## BeGe2N4Zn (I-4, tetragonal)
DFT-HSE06 results
theoretical energy gap: 3.83 eV

## Ta2RhAuCo2Cd2 (P-4m2), +3% biaxial strain in the (110) plane
BEEF-vdW results
net spin moment: 0.12 μB per atom

## Mg2Sn2YZn (Pmc21, orthorhombic)
DFT-r2SCAN results
Im ε_inter at ħω = 0.5 eV: 51
Im ε_inter at ħω = 0.75 eV: 31
Im ε_inter at ħω = 1 eV: 25
Im ε_inter at ħω = 1.25 eV: 28
Im ε_inter at ħω = 1.5 eV: 27
Im ε_inter at ħω = 2 eV: 27

## AgI2Li (P3m1, trigonal)
DFT-HSE06 results
theoretical minimum direct energy gap: 3.35 eV
theoretical band gap including spin-orbit coupling: 3.07 eV
theoretical SOC-corrected minimum direct gap: 3.07 eV

## PuBi (Fm-3m), (110) surface, 11.1 Å film
PET-OMat-S (machine-learned potential) results
remark: not the ground state
specific surface energy: 0.77 J m-2

## La3Mg2Zn7 (R-3m, rhombohedral)
DFT-r2SCAN results
electric field gradient V_zz at Mg: -0.47 ×10²¹ V/m²
Mg quadrupolar asymmetry parameter η_Q: 0.00
abs(C_Q) for Mg: 2.26 MHz
highest Mg NQR frequency: 0.677 MHz

## B2In2MgO6 (P-1, triclinic)
DFT-r2SCAN results
O 2p orbital occupancy per atom: 5.0
occupied O 2p band center relative to the valence band maximum: -3.95 eV

## FeNiSe2 (P-4m2, tetragonal)
r2SCAN-L results
remark: not the ground state
net spin moment: 0.74 μB per atom

## MoSiZr (Pnma, orthorhombic)
DFT-r2SCAN results
electric field gradient V_zz at Zr: 2.72 ×10²¹ V/m²
Zr quadrupolar asymmetry parameter η_Q: 0.17
abs(C_Q) for Zr: 11.6 MHz
highest Zr NQR frequency: 3.45 MHz
electric field gradient V_zz at Mo: 6.43 ×10²¹ V/m²
Mo quadrupolar asymmetry parameter η_Q: 0.94

## MoPd5Zn4 (P4/mmm, tetragonal)
DFT-r2SCAN results
shear modulus of elasticity: 74.4 GPa
modulus of elasticity: 196 GPa
Poisson coefficient: 0.31
theoretical density: 10.5 g cm⁻³
bulk modulus: 176 GPa
universal anisotropy: 0.69

## Fm-3m LaSe(100) on I4/mmm HfH2(101)
r2SCAN+rVV10 results
work per unit area to separate the interface into two free surfaces: 1.15 J m-2
minimum interfacial distance: 2.37 Å
Φ(LaSe) − Φ(HfH2): -1.52 eV

## P4SbY5 (Immm, orthorhombic), under +4.5% shear between [010] and [001]
DFT-PBEsol results
softest optical mode frequency at q = 0 (negative if unstable): 71.43 cm^-1

## Mg4OSb2 (I4/mmm, tetragonal)
DFT-HSE06 results
ε_∞: 10.1
refraction index: 3.17
birefringence: 0.079
reflectivity below the band gap: 0.271
optical polarizability: 24.1 Å³ per formula unit

## CaCu6In6 (Immm, orthorhombic), (001) surface
DFT-r2SCAN results
specific surface energy: 0.91 J m-2

## AgNa4 (I41/a, tetragonal)
DFT-r2SCAN results
volume: 32.2 Å³/atom

## BaFe2O5Y (Pmma, orthorhombic)
DFT-HSE06 results
largest magnitude of the magnetisation integrated over one Fe-centred atomic sphere: 3.79 Bohr magnetons
largest magnitude of the magnetisation integrated over one O-centred atomic sphere: 0.14 Bohr magnetons

## SrRh2Se4 (P-6)
DFT-r2SCAN results
net spin moment: 0.00 μB per atom

## MgNi6Sn6 (P6/mmm, hexagonal), 119Sn Mössbauer spectroscopy
DFT-r2SCAN results
average isomer shift relative to CaSnO3 or SnO2: 1.75 mm/s

## CaF7PbRb (Cmcm, orthorhombic)
DFT-r2SCAN results
electric field gradient V_zz at Rb: -4.07 ×10²¹ V/m²
Rb quadrupolar asymmetry parameter η_Q: 0.62
abs(C_Q) for Rb: 13.1 MHz
highest Rb NQR frequency: 6.98 MHz
electric field gradient V_zz at Ca: 1.61 ×10²¹ V/m²
Ca quadrupolar asymmetry parameter η_Q: 0.86

## alpha-NbPt3
DFT-r2SCAN results
Nb a-axis RMS displacement at 298 K: 0.061 Å
Nb rms displacement from equilibrium along b, ⟨u_b²⟩^(1/2), at 298 K: 0.060 Å
root mean square atomic displacement (Nb, ∥ c, 298 K): 0.060 Å
Pt a-axis RMS displacement at 298 K: 0.067 Å
Pt rms displacement from equilibrium along b, ⟨u_b²⟩^(1/2), at 298 K: 0.061 Å
root mean square atomic displacement (Pt, ∥ c, 298 K): 0.062 Å

## Fe2AlGe (P4/mmm), (111) surface, ending in Fe2AlGe over Fe2AlGe
DFT-r2SCAN results
Δz of surface Fe (positive away from the slab center): -0.06 Å
Δz of surface Al (positive away from the slab center): 0.19 Å
Δz of surface Ge (positive away from the slab center): 0.28 Å

## PbSe2Sn (R-3m, rhombohedral), (11-20) surface, film thickness 4.3 Å
HISS results
theoretical energy gap: 1.96 eV

## AgBr5Cs6 (C2/m, monoclinic)
r2SCAN+rVV10 results
electron band mass: 1.50 m₀

## As3LiSn2 (Cc, monoclinic)
r2SCAN+rVV10 results
ΔH_f: -0.26 eV/atom

## Re(0001)/1L-arsenene contact
r2SCAN+rVV10 results
ideal work of separation (unrelaxed): 1.767 J m-2
interface distance d: 2.415 Å
work function Φ of the contact: 5.125 eV
VL shift on addition of the two-dimensional layer: -0.723 eV

## černýite (CdCu2S4Sn)
r2SCANh results
theoretical energy gap: 1.01 eV
measured: band gap 1.39 eV (tetragonal)

## LaMn2P4Ru2Y (C222, orthorhombic)
DFT-HSE06 results
average DOS within approximately ±0.2 eV of the Fermi level: 0.328 states/eV per atom

## Nb3Cr3C (Fd-3m), at 600 K
DFT-r2SCAN results
remark: metallic, and in good metals electrons carry most of the heat; the lattice part leaves out scattering by electrons, so may be too high
κ_L: 7.7 W/(m K)
phonon thermal conductivity of the isotopically pure crystal: 8.1 W/(m K)
κ_L at 100 nm grain size: 5.1 W/(m K)
thermal diffusivity of the lattice: 2.6 mm²/s
volumetric heat capacity at constant volume: 2.92 MJ/(m³ K)
mode-heat-capacity-weighted average anharmonic linewidth as a percentage of frequency: 0.46

## glassy HfO2–SiO2–La2O3 (58.4 mol% HfO2, 29.2 mol% SiO2, 12.4 mol% La2O3)
r2SCAN+rVV10 results
remark: a learned potential made the glass
harmonic lattice specific heat C_V at 500 K: 0.390 J g⁻¹ K⁻¹
harmonic lattice specific heat C_V at 600 K: 0.405 J g⁻¹ K⁻¹

## La2O5Pd (I4/m, tetragonal)
DFT-r2SCAN results
net spin moment: 0.25 μB per atom

## S2W (R3m, rhombohedral)
PBEsol, with HSE06's band energies results
hole transport lifetime τ_tr: 250 fs
hole mobility μ_h along the tetragonal, trigonal or hexagonal c axis: 440 cm²/(V s)
full-matrix-element hole mobility along the axis where it is largest: 1000 cm²/(V s)
absolute value of the Seebeck coefficient S at p = 10¹⁸ cm⁻³ (p-type, same model): 380 uV/K
density of states effective mass m*_d of holes from HSE06 bands: 0.53 m₀
μ_n in the basal plane of a hexagonal, trigonal or tetragonal structure: 1400 cm²/(V s)

## monolayer ZrS2 on ZrSiSe
r2SCAN+rVV10 results
ideal work of separation (unrelaxed): 0.262 J m-2
interface distance d: 3.303 Å
work function Φ of the contact: 4.905 eV
VL shift on addition of the two-dimensional layer: 0.428 eV